Simulation summary

r2SCAN+rVV10, for the best-conducting or the mean polarisation predicts that Sn4InSb7 [P3m1, No. 156] (remark: above a zero of ε1 at 0.40 eV that is too damped to count) has a first plasmon energy E_p (best-conducting or mean polarisation) of 14.59 eV.